LiNpTi2O8 (space group C2/m) by r2SCAN meta-GGA → electrons per atom (filled shells, Np 6d) 1.7, band centre from the valence band top (filled shells, Np 6d) -3.93 eV, electrons per atom (filled shells, Np 5f) 3.5, band centre from the valence band top (filled shells, Np 5f) -2.50 eV, electrons per atom (filled shells, Ti 3d) 1.9, band centre from the valence band top (filled shells, Ti 3d) -2.99 eV
ZrMn6Ga6 (space group Imm2) by r2SCAN meta-GGA → electrons per atom (filled shells, Zr 4d) 3.1, band centre from the Fermi level (filled shells, Zr 4d) -2.26 eV, electrons per atom (filled shells, Mn 3d) 5.7, band centre from the Fermi level (filled shells, Mn 3d) -2.80 eV, electrons per atom (filled shells, Ga 4s) 1.2, band centre from the Fermi level (filled shells, Ga 4s) -6.64 eV
Al2CuNi (space group #225) by r2SCAN meta-GGA → electrons per atom (filled shells, Ni 3d) 9.0, band centre from the Fermi level (filled shells, Ni 3d) -2.41 eV, electrons per atom (filled shells, Cu 3d) 9.7, band centre from the Fermi level (filled shells, Cu 3d) -4.40 eV, electrons per atom (filled shells, Al 3p) 2.5, band centre from the Fermi level (filled shells, Al 3p) -4.65 eV
Ca4Mg2Zn3 (space group #12) by r2SCAN meta-GGA → electrons per atom (filled shells, Zn 3d) 10, band centre from the Fermi level (filled shells, Zn 3d) -7.29 eV
Au2Bi2PtSn2 (space group #12) by r2SCAN meta-GGA → electrons per atom (filled shells, Pt 5d) 9.0, band centre from the Fermi level (filled shells, Pt 5d) -3.54 eV, electrons per atom (filled shells, Au 5d) 9.6, band centre from the Fermi level (filled shells, Au 5d) -4.87 eV, electrons per atom (filled shells, Sn 5s) 1.7, band centre from the Fermi level (filled shells, Sn 5s) -7.21 eV
lead germanate (Pb5Ge3O11) (space group #174) by r2SCAN meta-GGA → electrons per atom (filled shells, Ge 4p) 1.0, band centre from the valence band top (filled shells, Ge 4p) -4.64 eV, electrons per atom (filled shells, O 2p) 5.0, band centre from the valence band top (filled shells, O 2p) -3.06 eV
Hf4MnZn3 (space group #123) by r2SCAN meta-GGA → electrons per atom (filled shells, Hf 5d) 3.4, band centre from the Fermi level (filled shells, Hf 5d) -2.01 eV, electrons per atom (filled shells, Mn 3d) 6.0, band centre from the Fermi level (filled shells, Mn 3d) -1.38 eV, electrons per atom (filled shells, Zn 3d) 9.9, band centre from the Fermi level (filled shells, Zn 3d) -7.36 eV
C5H11N3S (space group #14) by r²SCAN+rVV10 → electrons per atom (filled shells, S 3p) 4.4, band centre from the valence band top (filled shells, S 3p) -1.28 eV
AlCrFe2 (space group #123) by r2SCAN meta-GGA → electrons per atom (filled shells, Fe 3d) 6.8, band centre from the Fermi level (filled shells, Fe 3d) -2.63 eV, electrons per atom (filled shells, Cr 3d) 5.2, band centre from the Fermi level (filled shells, Cr 3d) -2.13 eV, electrons per atom (filled shells, Al 3p) 2.5, band centre from the Fermi level (filled shells, Al 3p) -3.89 eV
CrMoNi14 (space group #123) by r2SCAN meta-GGA → electrons per atom (filled shells, Mo 4d) 5.4, band centre from the Fermi level (filled shells, Mo 4d) -3.65 eV, electrons per atom (filled shells, Cr 3d) 5.0, band centre from the Fermi level (filled shells, Cr 3d) -2.55 eV, electrons per atom (filled shells, Ni 3d) 8.8, band centre from the Fermi level (filled shells, Ni 3d) -2.24 eV
Bi3Fe3O12SrTi (space group #146) by r²SCAN+U → electrons per atom (filled shells, Bi 6s) 1.8, band centre from the valence band top (filled shells, Bi 6s) -8.27 eV, electrons per atom (filled shells, Bi 6p) 1.3, band centre from the valence band top (filled shells, Bi 6p) -3.50 eV, electrons per atom (filled shells, Fe 3d) 5.7, band centre from the valence band top (filled shells, Fe 3d) -5.48 eV
Y[B(OH)4](SO4)·2H2O (space group P-1) by r²SCAN+rVV10 → electrons per atom (filled shells, S 3p) 1.2, band centre from the valence band top (filled shells, S 3p) -6.08 eV, electrons per atom (filled shells, O 2p) 4.9, band centre from the valence band top (filled shells, O 2p) -3.02 eV
CoZn (space group #123) by r2SCAN meta-GGA → electrons per atom (filled shells, Co 3d) 7.9, band centre from the Fermi level (filled shells, Co 3d) -2.73 eV, electrons per atom (filled shells, Zn 3d) 10, band centre from the Fermi level (filled shells, Zn 3d) -7.80 eV
AgAl2Au2Sr (space group #164) by r2SCAN meta-GGA → electrons per atom (filled shells, Ag 4d) 9.8, band centre from the Fermi level (filled shells, Ag 4d) -5.34 eV, electrons per atom (filled shells, Au 5d) 9.6, band centre from the Fermi level (filled shells, Au 5d) -5.30 eV, electrons per atom (filled shells, Al 3p) 2.6, band centre from the Fermi level (filled shells, Al 3p) -3.25 eV
GaIr2Sc2 (space group #71) by r2SCAN meta-GGA → electrons per atom (filled shells, Ga 4p) 2.4, band centre from the Fermi level (filled shells, Ga 4p) -3.68 eV
CoSn3Zr5 (space group #193) by r2SCAN meta-GGA → electrons per atom (filled shells, Zr 4d) 3.2, band centre from the Fermi level (filled shells, Zr 4d) -1.75 eV, electrons per atom (filled shells, Co 3d) 7.7, band centre from the Fermi level (filled shells, Co 3d) -2.58 eV, electrons per atom (filled shells, Sn 5s) 1.3, band centre from the Fermi level (filled shells, Sn 5s) -7.80 eV